Calculated properties

* monoclinic Cr$_{2}$CoBaO$_{8}$ (C2/m): HSE computed minimum direct band gap 2.90 eV
* monoclinic VCsP$_{2}$S$_{7}$ (C2): HSE computed minimum direct band gap 2.48 eV
* tetragonal Cs$_{10}$Ge$_{4}$Te$_{3}$ (P$\bar{4}$2m): HSE computed minimum direct band gap 1.68 eV, computed band gap with SOC 1.65 eV
* SrSnSe2 (Cm): HSE computed minimum direct band gap 0.70 eV, computed band gap with SOC 0.67 eV, computed E$_{g}$^dir (with SOC) 0.67 eV